Calculated properties

orthorhombic germanium monosulfide, Al-for-Ge substitution
functional: DD-RSH-CAM
remark: further charges may be stable
transition level above valence band (+1/-1): 0.97 eV
transition level below conduction band (+1/-1): 0.68 eV